First-principles data

* WB4 (space group Immm): PET-OMat-S (machine-learned potential) cell volume V (10 atoms) 85.89 Å³
* intermetallic La₂PdGa₃ (space group Fmmm): DFT-r2SCAN unit cell volume 1128 Å³, number of atoms in the cell 48
* intermetallic Sc₄ZnCd₃Sn₄ (space group Imm2): DFT-r2SCAN (remark: doubtful: it relaxed to a cell whose proportions differ from the given one's by over 8%) cell volume 531.4 Å³, number of formula units Z 2
* HfO(NO₃)₂ (hafnium dinitrate oxide) (space group R-3): r²SCAN+rVV10 unit cell volume (hexagonal axes, 180 atoms) 2470 Å³
* Cu₂SO₄ (cuprous sulfate) (space group Fddd): PET-OMat-S+D3(BJ) (machine-learned potential) conventional cell volume 704.4 Å³, number of formula units Z 8
* cadmium tantalum niobium oxide Cd₂TaNbO₇ (space group Cm): DFT-PBEsol unit cell volume (Z = 2) 335.3 Å³
* Tm₂TeO₆ (space group P4₂/mnm): DFT-HSE06 unit cell volume (Z = 2) 234.9 Å³
* Ta3Te2Se4 (space group P-6m2): r²SCAN+rVV10 cell volume 222.1 Å³, number of formula units Z 1
* sodium manganese tin telluride Na₂MnSnTe₄ (space group P-4): DFT-PBEsol unit cell volume (Z = 1) 276.4 Å³, volume per atom 34.55 Å³
* GaAlSbAs (space group I212121): PET-MAD-S 1.6 (machine-learned potential) conventional cell volume (16 atoms) 413.7 Å³
* barium calcium selenide BaCaSe₂ (space group P4/nmm): r²SCAN+rVV10 unit cell volume 250.9 Å³, number of formula units Z 2, volume per atom 31.36 Å³
* MnAlN2 (space group P3m1): DFT-r2SCAN volume of the conventional unit cell 43.40 Å³, number of atoms in the cell 4
* intermetallic ThAu (space group Cmcm): DFT-r2SCAN cell volume 210.8 Å³, number of atoms in the cell 8
* intermetallic Nb₄VMn₅ (space group P4/mmm): MACE-MPA-0 (machine-learned potential) cell volume V (10 atoms) 139.8 Å³, volume per atom 13.98 Å³
* intermetallic Ti₄CrFe₂Ni (space group R3m): DFT-PBE cell volume V (hexagonal axes) 318.2 Å³, number of formula units Z 3
* intermetallic Co₂Ni₂Ga (space group R-3m): DFT-r2SCAN unit cell volume (hexagonal axes, Z = 3) 170.2 Å³